DFT results

According to r2SCAN, Fe5Si in Cmmm has a net moment of 1.92 μB per atom.

According to r2SCAN, ErMn2Ge2 in I4/mmm has an elastic constant (C11) of 153 GPa, an elastic constant (C12) of 53.6 GPa, an elastic constant (C13) of 52.1 GPa, an elastic constant (C33) of 162 GPa, an elastic constant (C44) of 47.2 GPa and an elastic constant (C66) of 48.5 GPa.